| crystal | symmetry | case | functional | remark | result | measured |
|---|---|---|---|---|---|---|
| La7Pt2Te2 | Imm2 | - | r²SCAN | - | distance to the convex hull 54 meV atom⁻¹; cohesion energy 5.07 eV per atom; N(EF) 0.86 per eV per atom; band-structure Sommerfeld coefficient γ_band 22.2 mJ/(mol K²); ρ_calc 7.58 g/cm3; SOC-corrected formation energy -1.116 eV per atom | - |
| non-crystalline HfO2-Al2O3 (molar ratio 74.2:25.8) | - | - | r2SCAN+rVV10 | a learned potential made the glass | lattice vibrational entropy at 300 K 2.12 k_B per atom; zero-point energy per atom 76.2 meV atom⁻¹ | - |
| pure AgIn | - | - | r²SCAN | - | volume change vs. the unreacted elements -4.88 %; formation enthalpy 9.76 kJ/mol; energy above the convex hull of competing phases 19.4 kJ/mol | - |
| MnGe2 | Fmmm, no. 69 | - | PBEsol+DMFT | - | electronic specific heat coefficient 42.57 mJ/(mol K²) | - |
| Ba8AgAu2 | C2/m | - | r²SCAN | - | distance to the convex hull 66 meV atom⁻¹; cohesion energy 2.66 eV per atom; N(EF) 0.98 per eV per atom; band-structure Sommerfeld coefficient γ_band 25.5 mJ/(mol K²); ρ_calc 5.42 g/cm3; SOC-corrected formation energy -0.303 eV per atom | - |
| Y2FeC2 (001) | C2/m, no. 12 | 11.3 Å slab | PBEsol+DMFT | - | electronic specific heat coefficient 26.780 mJ/(mol K²) | - |
| ScFeSi (100) | P4/nmm, no. 129 | 7.8 Å slab | PBEsol+DMFT | - | electronic specific heat coefficient 11.634 mJ/(mol K²) | - |
| B2 CoSi | - | - | PBEsol+DMFT | - | electronic specific heat coefficient 6.676 mJ/(mol K²) | CoSi (P213): Sommerfeld coefficient = 1.3 mJ/(mol K²) |
| Pt3Sn in which nickel replaces 6 of 15 platinum atoms | - | - | r²SCAN | - | volume change vs. the unreacted elements -11.91 %; formation enthalpy -0.3571 eV/atom; energy above the convex hull of competing phases 0.0357 eV/atom | - |
| Ni4CuAu | P-3m1, no. 164 | 2:2 superlattice | PBEsol+DMFT | - | electronic specific heat coefficient 99.60 mJ/(mol K²) | - |
| La4Co3IrGe4 | I-42m, no. 121 | - | PBEsol+DMFT | - | electronic specific heat coefficient 40.66 mJ/(mol K²) | - |
| Cs2NiO2 | I4/mmm, no. 139 | - | harmonic phonons (r2SCAN+U, with PBEsol+U's Born charges) | - | first phononic bandgap edge ratio f_upper/f_lower from r2SCAN+U (1 when there is no gap) 1.1; r2SCAN+U ZPE 36.1 meV atom⁻¹; lattice vibrational entropy at 298 K from r²SCAN+U harmonic phonons 203.5 J/(mol K); vibrational heat capacity Cv at 298 K from r2SCAN+U harmonic phonons 111.0 J/(mol K) | - |
| Cr2O(PO4)2 | Pnma, no. 62 | - | r2SCAN+U | - | distance to the convex hull 94 meV atom⁻¹; N(EF) 0.14 per eV per atom; band-structure Sommerfeld coefficient γ_band 4.4 mJ/(mol K²); ρ_calc 3.20 g/cm3 | - |
| Ti4NbCo5 | P4/mmm, no. 123 | P = 4.5 GPa | PBEsol+DMFT | - | electronic specific heat coefficient 48.78 mJ/(mol K²) | - |
| Ba2CaB18 | P4/mmm, no. 123 | - | r²SCAN | - | distance to the convex hull 5 meV atom⁻¹; cohesion energy 6.09 eV per atom; N(EF) 0.012 per eV per atom; band-structure Sommerfeld coefficient γ_band 0.6 mJ/(mol K²); ρ_calc 3.74 g/cm3 | - |
| Mg2Cu3Zn | R-3m, no. 166 | - | r²SCAN | - | distance to the convex hull 0.0 meV atom⁻¹; cohesion energy 2.94 eV per atom; N(EF) 0.36 per eV per atom; band-structure Sommerfeld coefficient γ_band 5.16 mJ/(mol K²); ρ_calc 5.84 g/cm3 | - |
| Ca4Ni4Al | C2/m, no. 12 | - | PBEsol+DMFT | - | electronic specific heat coefficient 14.409 mJ/(mol K²) | - |
| Sr3Au4Sn4 | Immm, no. 71 | - | r²SCAN | - | distance to the convex hull 46 meV atom⁻¹; cohesion energy 3.58 eV per atom; N(EF) 0.40 per eV per atom; band-structure Sommerfeld coefficient γ_band 10.2 mJ/(mol K²); ρ_calc 8.59 g/cm3; SOC-corrected formation energy -0.674 eV per atom | - |
| RhPd5Zn6 | Cmmm, no. 65 | - | r²SCAN | - | distance to the convex hull 1 meV atom⁻¹; cohesion energy 3.49 eV per atom; N(EF) 0.27 per eV per atom; band-structure Sommerfeld coefficient γ_band 7.7 mJ/(mol K²); ρ_calc 10.32 g/cm3 | - |
| CdSnGeSbP | P1, no. 1 | element: Cd | r2SCAN, harmonic | - | phonon entropy at 298 K calculated with r2SCAN 201.5 J/(mol K); average vibrational frequency of Cd (r2SCAN) 83 1/cm; r²SCAN average force constant of cadmium 65 N/m | - |
| Li2CdPb | Fm-3m, no. 225 | - | r²SCAN | - | distance to the convex hull 11 meV atom⁻¹; cohesion energy 2.06 eV per atom; N(EF) 0.30 per eV per atom; band-structure Sommerfeld coefficient γ_band 2.88 mJ/(mol K²); ρ_calc 7.05 g/cm3; SOC-corrected formation energy -0.322 eV per atom | - |
| Ti3Co3Ni2Al2 | C2/m, no. 12 | - | PBEsol+DMFT | - | electronic specific heat coefficient 21.31 mJ/(mol K²) | - |
| YCu4Al8 | I4/mmm, no. 139 | - | r²SCAN | - | heat capacity Cv at 50 K 52 J/(mol K); heat capacity Cv at 100 K 159 J/(mol K); heat capacity Cv at 200 K 260 J/(mol K); heat capacity Cv at 298 K 292 J/(mol K); heat capacity Cv at 600 K 316 J/(mol K); heat capacity Cv at 1000 K 321 J/(mol K) | - |
| Sc2NbRu3 | Cmmm | - | r²SCAN | - | distance to the convex hull 7 meV atom⁻¹; cohesion energy 6.19 eV per atom; N(EF) 0.28 per eV per atom; band-structure Sommerfeld coefficient γ_band 3.96 mJ/(mol K²); ρ_calc 8.35 g/cm3 | - |
| CaMgCu | P-62m, no. 189 | - | r²SCAN | - | distance to the convex hull 28 meV atom⁻¹; cohesion energy 2.66 eV per atom; N(EF) 0.53 per eV per atom; band-structure Sommerfeld coefficient γ_band 3.75 mJ/(mol K²); ρ_calc 3.13 g/cm3 | - |
| YbNp(PO4)2 | C2, no. 5 | - | r²SCAN | - | distance to the convex hull 26 meV atom⁻¹; cohesion energy 6.07 eV per atom; N(EF) 0.88 per eV per atom; band-structure Sommerfeld coefficient γ_band 25.0 mJ/(mol K²); ρ_calc 6.68 g/cm3 | - |
| Ag3ZnSn | P21/m | - | r²SCAN | - | distance to the convex hull 60 meV atom⁻¹; cohesion energy 2.63 eV per atom; N(EF) 0.30 per eV per atom; band-structure Sommerfeld coefficient γ_band 3.55 mJ/(mol K²); ρ_calc 9.00 g/cm3; SOC-corrected formation energy 0.038 eV per atom | - |
| NiRh4ZnAl2 | P4/mmm, no. 123 | - | r²SCAN | - | distance to the convex hull 24 meV atom⁻¹; cohesion energy 5.10 eV per atom; N(EF) 0.35 per eV per atom; band-structure Sommerfeld coefficient γ_band 6.64 mJ/(mol K²); ρ_calc 9.38 g/cm3 | - |
| Nb4V2C3 | - | (10-10)-oriented film, thickness ≈ 9 Å, indexed as {11-20} in the underlying hexagonal cell, Hf substituted for the outermost Nb | PBEsol+DMFT | - | electronic specific heat coefficient 17.064 mJ/(mol K²) | - |
| Ba5BiAs2 | I4/mcm, no. 140 | - | r2SCAN+rVV10 | - | distance to the convex hull 0.0 meV atom⁻¹; cohesion energy 3.73 eV per atom; N(EF) 0.05 per eV per atom; band-structure Sommerfeld coefficient γ_band 0.88 mJ/(mol K²); ρ_calc 5.49 g/cm3; SOC-corrected formation energy -1.254 eV per atom | - |
| α-LiAlO2 | R-3m | - | r²SCAN | - | phonon entropy Sph(50 K) 0.4 J/(mol K); phonon entropy Sph(100 K) 4.4 J/(mol K); phonon entropy Sph(200 K) 23.2 J/(mol K); phonon entropy Sph(298 K) 46.0 J/(mol K); phonon entropy Sph(600 K) 102.0 J/(mol K); phonon entropy Sph(1000 K) 149.6 J/(mol K) | LiAlO2 (phase not stated): standard entropy = 53.35 J/(mol K) (298 K) |
| AgCdGaTe3 | Cm | - | r2SCAN+rVV10 | - | heat capacity Cv at 50 K 75.0 J/(mol K); heat capacity Cv at 100 K 118.2 J/(mol K); heat capacity Cv at 200 K 140.4 J/(mol K); heat capacity Cv at 298 K 145.2 J/(mol K); heat capacity Cv at 600 K 148.8 J/(mol K); heat capacity Cv at 1000 K 149.4 J/(mol K) | - |